Simulation summary

MgCdSn2P4 (I-4)
functional: HSE06
net moment: 0.00 μB/formula unit

ZnMnMgN3 (Cc, no. 9)
functional: PBE
remark: another spin order may be lower
net moment: 1.96 μB/formula unit

Fe3Ge (Pm-3m)
functional: r2SCAN
net moment: 7.55 μB/formula unit

K2PtBr4 (potassium tetrabromoplatinate) (P4/mmm, no. 123)
functional: rev-vdW-DF2
net moment: 0.00 μB/formula unit

Ni6CrO8 (R-3m)
functional: PBE+U
remark: another spin order may be lower
net moment: 2.00 μB/formula unit

Sn3Pt2NiMg3 (I-4m2, no. 119)
functional: r2SCAN
net moment: 0.00 μB/formula unit

InLa2Te4 (I-42d, no. 122)
functional: r2SCAN+rVV10
net moment: 0.00 μB/formula unit

SnK2P2 (Ibam, no. 72)
functional: r2SCAN+rVV10
net moment: 0.00 μB/formula unit

Sr2MnAlO5 (Ima2)
functional: r2SCAN+U
net moment: 0.00 μB/formula unit

Mn2CaSb2 (P42mc, no. 105)
functional: r2SCANh
net moment: 0.00 μB/formula unit

IrRhCeGe2 (P4/nmm, no. 129)
functional: r2SCAN
net moment: 0.00 μB/formula unit

Ga5CrTa12C6 (P-62m, no. 189)
functional: PBEsol
remark: the magnetic order is undecided
net moment: 0.74 μB/formula unit